Simulation summary

crystal  space group  theory  ρλ along the worst axis [×10⁻¹⁶ Ω m²]
Al<sub>3</sub>Pt<sub>4</sub>Sr<sub>2</sub>Ge  P-4m2  r2SCAN meta-GGA  32.3
Ba3PdSn3  C2/m  r2SCAN meta-GGA  235